Simulation summary

At the r2SCAN+rVV10 level, P42/nmc ZrO2(001) on P63mc MoN(10-10) (remark: this method missed its lab check) shows a film's through-thickness static dielectric constant κ of 18.2.